Calculated properties

As2Te2.667Se0.333 (C2/m), random alloy by HSE06 => computed band gap 0.78 eV